* hexagonal Ba2Mg12Zn7 in P-6: DFT-r2SCAN total magnetic moment 0.00 μB per formula unit
* orthorhombic FeIrZn6 in Pmm2: DFT (LDA) (remark: not the ground state) total magnetic moment per formula unit 1.88 μB
* LaHgBi in P4/nmm: optB86b-vdW magnetic moment 0.00 μB/formula unit
* monoclinic N2Sc4Zr in C2/m: DFT-r2SCAN (remark: the magnetic order is undecided) magnetic moment 0.00 μB/formula unit
* cubic CuLiSe in F-43m: DFT-r2SCAN total magnetic moment 0.00 μB per formula unit
* monoclinic FeO7ScSi2 in C2: r2SCAN+U total spin moment per formula unit 0.00 μB
* tetragonal Co3Cs3FeO8 in P-4: r2SCAN+U total spin moment 2.00 μB/formula unit
* HgZn2Se3 in Imm2: DFT-r2SCAN magnetic moment 0.00 μB per formula unit
* Sc2Fe3Si3 in C2/m: DFT-r2SCAN net moment per formula unit 0.00 μB
* MgCr4Te8 in R-3m: DFT-r2SCAN (remark: another spin order may be lower) total magnetic moment 11.03 μB/formula unit
* hexagonal Ir2PtSn3Y3 in P-62m: DFT-r2SCAN net moment 0.00 μB/formula unit
* tetragonal BaCdSe4Ti in I-4: DFT-r2SCAN total magnetic moment per formula unit 0.00 μB
* rhombohedral CdO3Po in R-3: DFT-r2SCAN total magnetic moment 0.00 μB per formula unit
* VSn2S3Se3 in P3m1: vdW-DF-cx (remark: another spin order may be lower) net magnetic moment per formula unit 1.04 μB
* monoclinic LaMn2O12Sr3W2 in P2_1: r2SCAN+U magnetic moment per formula unit 0.00 μB
* monoclinic AgCd2F14Ti2 in P2_1: r2SCAN+U total magnetic moment 0.00 μB per formula unit
* orthorhombic AlLi3O5Ti in Pna2_1: DFT-r2SCAN magnetic moment 0.00 μB/formula unit
* monoclinic Bi2OSe2 in C2/m: r2SCAN+rVV10 magnetic moment 0.00 μB per formula unit
* B37N35 in Pm: DFT-r2SCAN magnetic moment per formula unit 0.00 μB
* orthorhombic P3PaSr2 in Fddd: r2SCAN+rVV10 net magnetic moment 0.00 μB/formula unit
* monoclinic Ca3La2N4 in Cm: DFT-r2SCAN total spin moment 0.00 μB per formula unit
* tetragonal AlBi2Nd in I4_122: DFT-r2SCAN (remark: 4f moments left out) net magnetic moment 0.00 μB per formula unit
* cubic CoLa2O6Ti in Fm-3m: DFT-HSE06 (remark: doubtful: a missing or small moment may come from starting with too little spin, or none; another spin order may be lower) total spin moment 1.0 μB per formula unit
* hexagonal Co2P3Ta in P-6m2: DFT-r2SCAN magnetic moment 0.00 μB/formula unit